Computed values

geikielite (MgO3Ti) by PET-MAD-S 1.6 (machine-learned potential) -> unit cell volume (hexagonal axes, 30 atoms) 306.7 Å³, volume per atom 10.22 Å³
tetragonal LaMoN3 [P4mm, No. 99] by r2SCAN+D4 -> unit cell volume 67.35 Å³, number of formula units Z 1
monoclinic AsLa2Sb [C2/m, No. 12] by SevenNet-l3i5 (machine-learned potential) -> volume of the conventional unit cell 259.5 Å³, number of formula units Z 2
hexagonal Ir3OsSr2 [P6_3/mmc, No. 194] by r2SCAN -> unit cell volume (12 atoms) 227.0 Å³
orthorhombic CuLa2OsSi4 [Amm2, No. 38] by PBEsol -> unit cell volume (16 atoms) 295.3 Å³
NiSc2O [R3m] by r2SCAN -> unit cell volume (hexagonal axes, 12 atoms) 166.3 Å³
tetragonal Al2S4Sr [I422, No. 97] by LDA -> unit cell volume 308.0 Å³, number of formula units Z 2, volume per atom 22.00 Å³
SrB4O7 [Pmn21] by MACE-MPA-0 (a learned potential that was trained on PBE), at its own relaxed structure and not DFT's -> cell volume V 208.1 Å³, number of atoms in the cell 24
beta-NaFeO2-type GeN2Zn by r2SCANh -> unit-cell volume (16 atoms) 180.3 Å³
trigonal As2Li3Y [P-3m1, No. 164] by PBE0 -> volume of the conventional unit cell 103.6 Å³, number of atoms in the cell 6, volume per atom 17.27 Å³
monoclinic AlCuHg2Se4 [Cm, No. 8] by PET-OMAD-S (machine-learned potential) -> cell volume (Z = 2) 395.7 Å³
tetragonal As2Cd [I4_122, No. 98] by HSE06 -> cell volume V (Z = 4) 305.9 Å³, volume per atom 25.49 Å³
trigonal CoCuRu [P3m1, No. 156] by PBEsol -> cell volume V (6 atoms) 71.94 Å³
tetragonal LiPPb [P4_2/mmc, No. 131] by PET-MAD-S 1.6 (machine-learned potential) -> unit-cell volume 157.0 Å³, number of atoms in the cell 6
trigonal FeH4MgO4 [P-3m1, No. 164] by r2SCAN+rVV10 -> unit cell volume (Z = 1) 80.00 Å³, volume per atom 8.000 Å³
monoclinic AsKO5Tc [C2/c, No. 15] by r2SCAN -> volume of the unit cell 424.3 Å³, number of atoms in the cell 32
cubic Br6CaCs2Pb [Fm-3m, No. 225] by r2SCAN -> unit cell volume (40 atoms) 1587 Å³
orthorhombic C4TaZr3 [Cmmm, No. 65] by r2SCAN -> conventional cell volume 200.0 Å³, number of formula units Z 2, volume per atom 12.50 Å³
C12H10Cl2CdN2O4 [P-1] by HSE06+D3 -> unit cell volume (31 atoms) 343.9 Å³
Cu [Fm-3m] by LDA -> unit cell volume (4 atoms) 43.45 Å³
monoclinic AlGaTl16 [C2/m, No. 12] by HSE06 -> unit cell volume 1046 Å³, number of formula units Z 2
rhombohedral F6NiPt [R-3, No. 148] by PET-OMat-S (machine-learned potential) -> cell volume (hexagonal axes, Z = 3) 306.1 Å³, volume per atom 12.75 Å³
cubic Hf3O8Sn [P-43m, No. 215] by MACE-MPA-0+D3(BJ) (machine-learned potential) -> volume of the unit cell 133.1 Å³, number of atoms in the cell 12
powellite (CaMoO4) by HSE06 -> conventional cell volume (24 atoms) 314.6 Å³, volume per atom 13.11 Å³